Calculated properties

Q: What does HSE06 give for As<sub>La</sub> in amorphous O<sub>0.6</sub>La<sub>0.4</sub> (remark: this method missed its lab check; a learned potential made the glass)?
A: The standard deviation over sites of the vertical level above valence band (charge +1 to +2) is 0.31 eV, the standard deviation over sites of the vertical level above valence band (charge +1 to 0) is 0.32 eV and the standard deviation over sites of the vertical level above valence band (charge -1 to 0) is 0.25 eV.

Task: estimate the HSE12s result for Y<sub>6</sub>BiO<sub>12</sub> [R-3, No. 148].
Answer: computed band gap 0.0 eV

Q: What does r²SCAN give for Y6AsP2S3 [C2/m]?
A: The mean Bader basin volume (Y) is 15.2 Å³, the mean Bader basin volume (As) is 31.6 Å³, the mean Bader basin volume (P) is 30.1 Å³ and the mean Bader basin volume (S) is 28.3 Å³.

Task: estimate the PBEsol+DMFT result for Pb<sub>2</sub>VO<sub>4</sub> [I4/mmm, No. 139].
Answer: largest lasting moment of a d shell in the paramagnet 0.703 μB, largest instantaneous moment of a d shell 1.591 μB and mass enhancement of the quasiparticles 2.139